Simulation summary

Q: What does r2SCAN meta-GGA give for chalcopyrite-type BeSiP₂?
A: The lowest optical phonon at the zone centre (negative if imaginary) is 198.4 cm⁻¹, the mean linear thermal expansion coefficient at 300 K is 3.962 10⁻⁶/K, the mean Grüneisen parameter at 300 K is 0.640, the heat capacity at constant pressure at 300 K is 74.72 J/(mol K) and the entropy at 298.15 K is 64.72 J/(mol K).